| formula | space group | functional | result |
|---|---|---|---|
| BaCa3Pt6Cu2 | R3m | HSE06 | conventional cell volume (hexagonal axes) 680.6 Å³; number of formula units Z 3 |
| PtCd2 | Cmcm | PBEsol | conventional cell volume 211.1 Å³; number of atoms in the cell 12 |
| Ag3SiTe3 | P-3 | r2SCAN+rVV10 | conventional cell volume (14 atoms) 394.5 Å³ |
| Pb2CGe | P-4m2 | SevenNet-l3i5 (machine-learned potential) | conventional cell volume 103.8 Å³; number of formula units Z 1; volume per atom 25.95 Å³ |
| hexagonal WO3 | P6/mmm | SOGGA | conventional cell volume (12 atoms) 180.3 Å³ |
| Sr4Sn2Sb3P | Cm | PBEsol | conventional cell volume 639.9 Å³; number of formula units Z 2 |
| β-tin Ge | - | PET-MAD-S 1.6 (machine-learned potential) | conventional cell volume 74.84 Å³; number of atoms in the cell 4 |
| Ru2Co5 | R-3m | SevenNet-0 (machine-learned potential) | conventional cell volume (hexagonal axes) 256.4 Å³; number of atoms in the cell 21 |
| Co3IrSb4P4 | P1 | HSE06 | conventional cell volume 198.2 Å³; number of atoms in the cell 12; volume per atom 16.52 Å³ |
| Cr3S2 | I4/mmm | r2SCAN+D3(BJ) | conventional cell volume 135.1 Å³; number of atoms in the cell 10; volume per atom 13.51 Å³ |
| MgCdIn | F-43m | PET-OMat-S (machine-learned potential) | conventional cell volume (Z = 4) 309.4 Å³; volume per atom 25.78 Å³ |
| defect chalcopyrite ZnIn2Se4 | - | PBE | conventional cell volume 397.7 Å³; number of atoms in the cell 14 |
| KRbLi2I4 | Amm2 | r2SCAN | conventional cell volume 624.0 Å³; number of formula units Z 2; volume per atom 39.00 Å³ |
| AsTe | Fm-3m | PBEsol+SOC | conventional cell volume (8 atoms) 200.4 Å³ |
| RbIrS2 | R-3m | r2SCAN | conventional cell volume (hexagonal axes, 12 atoms) 253.0 Å³ |
| KZr2N3 | P-3m1 | r2SCAN | conventional cell volume (6 atoms) 85.50 Å³ |
| SiSn | P63mc | r2SCAN+SOC | conventional cell volume 109.3 Å³; number of formula units Z 2 |
| KPb2LaBr8 | P2/m | r2SCAN+rVV10 | conventional cell volume 446.3 Å³; number of atoms in the cell 12; volume per atom 37.19 Å³ |
| Sc4C2SbAs | P-6m2 | PET-OMat-S (machine-learned potential) | conventional cell volume 138.5 Å³; number of atoms in the cell 8 |
| TaMoS4 | P-6m2 | PBE+D3(BJ) | conventional cell volume (Z = 1) 108.2 Å³; volume per atom 18.03 Å³ |
| Ga2Al2NAs3 | P3m1 | PET-OMat-S (machine-learned potential) | conventional cell volume (Z = 1) 161.3 Å³; volume per atom 20.17 Å³ |
| Pt2CuGa | I4/mmm | r2SCAN | conventional cell volume 111.4 Å³; number of formula units Z 2 |
| TiIrSi | P-62m | optB88-vdW | conventional cell volume (Z = 3) 133.6 Å³; volume per atom 14.85 Å³ |
| LaNiAl4 | Cmcm | r2SCAN | conventional cell volume (Z = 4) 440.6 Å³ |